| Compound | Symmetry | Functional | Remark | Result |
|---|---|---|---|---|
| BeAl<sub>2</sub>SiN<sub>4</sub> | Pc, No. 7 | r2SCAN | - | net moment 0.00 μB/formula unit |
| ScCoAl | Amm2, No. 38 | r2SCAN | the magnetic order is undecided | total magnetic moment 0.00 μB/formula unit |